Calculated properties

Calculations on CdPoI (C2/m) with HSE06 yield a calculated layer band gap of 1.79 eV.